First-principles data

crystal; space group; functional; result
PaHIBr; R3m; r2SCAN+rVV10; "sizes of spin moments (with spin-orbit coupling, Pa) 1.10 μB; net spin moment (with spin-orbit coupling) 1.94 μB per formula unit"
Y2Ag2US6; C2/m; r2SCAN; "sizes of spin moments (with spin-orbit coupling, U) 1.78 μB; net spin moment (with spin-orbit coupling) 1.89 μB per formula unit"